[r²SCAN shifted to the HSE06 gap] strontium cerium plutonium oxide Sr₂CePuO₆ (space group P2₁/c): refractive index at 589 nm for light polarized along b = 2.09, refractive index nearly perpendicular to (100) at a wavelength of 589 nm = 2.09, refractive index (589 nm, 6° from c) = 2.12
[r²SCAN shifted to the HSE06 gap] Pr₂Zr₂O₅Se₂ (space group I4/mmm): real part of the refractive index at 589 nm with the electric field perpendicular to c = 2.40, refractive index along the c axis at 589 nm = 2.37
[r²SCAN+rVV10 shifted to the HSE06 gap] K₂CeSbSe₄ (space group P2/m): index of refraction at 589 nm for light polarized perpendicular to the ab-plane = 2.45, refractive index at 589 nm for light polarized along a = 2.73, refractive index at 589 nm for light polarized along b = 2.80
[r²SCAN+rVV10 shifted to the HSE06 gap] C₁₀H₁₅Cl₂N₃Zn (space group P1̄): refractive index (589 nm, 34° from c) = 1.61, RI at 589 nm (vibration direction 16° from a) = 1.77, refractive index (589 nm, 56° from c) = 1.88
[r²SCAN+rVV10 shifted to the HSE06 gap] NaTcCl4 (space group P-1): refractive index at 589 nm for light polarized nearly perpendicular to the ab plane = 2.13, RI at 589 nm (vibration direction 27° from a) = 2.21, refractive index n at 3° from [010] (λ = 589 nm) = 2.25
[r²SCAN shifted to the HSE06 gap] LiHgNpO5 (space group C2/c): refractive index at 589 nm for light polarized along b = 2.17, RI at 589 nm (vibration direction 3° from a) = 2.27, refractive index at 589 nm for light polarized nearly perpendicular to the ab plane = 2.34
[r²SCAN shifted to the HSE06 gap] Na3Y3IrO8 (space group R-3m): real part of the refractive index at 589 nm with the electric field perpendicular to c = 2.04, refractive index along the c axis at 589 nm = 1.82
[r²SCAN+rVV10 shifted to the HSE06 gap] rubidium scandium chloride RbSc₂Cl₆ (space group C2/m): refractive index (589 nm, 26° from c) = 1.72, RI at 589 nm (vibration direction 24° from a) = 1.78, refractive index at 589 nm for light polarized along b = 2.21
[r²SCAN shifted to the HSE06 gap] NaAgPdCl6 (space group P42nm): real part of the refractive index at 589 nm with the electric field perpendicular to c = 2.78, refractive index along the c axis at 589 nm = 2.89
[r²SCAN+rVV10 shifted to the HSE06 gap] potassium magnesium indium arsenide KMgInAs₂ (space group C2/m): refractive index (589 nm, 18° from c) = 2.95, refractive index at 589 nm for light polarized along b = 3.18, RI at 589 nm (vibration direction 27° from a) = 3.35
[r²SCAN+U shifted to the HSE06 gap] RbNiFeF6 (space group P312): real part of the refractive index at 589 nm with the electric field perpendicular to c = 1.47, refractive index along the c axis at 589 nm = 1.45
[r²SCAN+rVV10 shifted to the HSE06 gap] gold indium telluride AuInTe₂ (space group Pccm): refractive index at 589 nm for light polarized along a = 3.42, refractive index at 589 nm for light polarized along b = 3.77, refractive index along the c axis at 589 nm = 3.60; vs experiment: AuInTe2 (amorphous): refractive index = 3.8 (film, at 650 nm); AuInTe2 (chalcopyrite, I-42d): refractive index = 3.3 (film, at 650 nm)
[r²SCAN shifted to the HSE06 gap] barium plutonium nitride Ba₄PuN₅ (space group I4): real part of the refractive index at 589 nm with the electric field perpendicular to c = 3.37, refractive index along the c axis at 589 nm = 3.05
[r²SCAN+rVV10 shifted to the HSE06 gap] potassium yttrium titanium sulfide K₃Y₃TiS₈ (space group R3̄m): real part of the refractive index at 589 nm with the electric field perpendicular to c = 2.63, refractive index along the c axis at 589 nm = 2.30
[r²SCAN+rVV10 shifted to the HSE06 gap] C₁₄H₁₅N₅O₆ (space group Pc): refractive index (589 nm, 44° from c) = 1.50, refractive index at 589 nm for light polarized along b = 1.96, RI at 589 nm (vibration direction 27° from a) = 2.58
[r²SCAN+rVV10 shifted to the HSE06 gap] cesium gold phosphide CsAuP (space group Cmce): refractive index at 589 nm for light polarized along a = 3.62, refractive index at 589 nm for light polarized along b = 2.62, refractive index along the c axis at 589 nm = 3.30
[r²SCAN shifted to the HSE06 gap] CaEu₂(BO₃)₂ (space group C2/m): refractive index along the c axis at 589 nm = 1.97, refractive index at 589 nm for light polarized along b = 1.97, refractive index along a* (λ = 589 nm) = 2.15
[r²SCAN shifted to the HSE06 gap] cesium potassium gold oxide CsK₂AuO₂ (space group Pnma): refractive index at 589 nm for light polarized along a = 1.97, refractive index at 589 nm for light polarized along b = 1.86, refractive index along the c axis at 589 nm = 2.01
[r²SCAN+rVV10 shifted to the HSE06 gap] magnesium gallium selenide (space group P4̄2m): real part of the refractive index at 589 nm with the electric field perpendicular to c = 2.64, refractive index along the c axis at 589 nm = 2.61
[r²SCAN+rVV10 shifted to the HSE06 gap] La₄N₂Te₃ (space group Pnma): refractive index at 589 nm for light polarized along a = 3.14, refractive index at 589 nm for light polarized along b = 3.33, refractive index along the c axis at 589 nm = 3.15
[r²SCAN shifted to the HSE06 gap] indium aluminum nitride In₃AlN₄ (space group Cm): refractive index at 589 nm for light polarized along b = 2.49, refractive index (589 nm, 4° from c) = 2.58, refractive index nearly perpendicular to (100) at a wavelength of 589 nm = 2.65
[r²SCAN shifted to the HSE06 gap] K₄IO₅ (space group I4): real part of the refractive index at 589 nm with the electric field perpendicular to c = 1.72, refractive index along the c axis at 589 nm = 1.65
[r²SCAN+rVV10 shifted to the HSE06 gap] sodium calcium neptunium selenide Na₃Ca₂NpSe₆ (space group C2/m): RI at 589 nm (vibration direction 33° from a) = 2.67, refractive index (589 nm, 13° from c) = 2.67, refractive index at 589 nm for light polarized along b = 3.07
[r²SCAN shifted to the HSE06 gap] LaOSe (space group Cmce): refractive index at 589 nm for light polarized along a = 2.32, refractive index at 589 nm for light polarized along b = 2.98, refractive index along the c axis at 589 nm = 2.98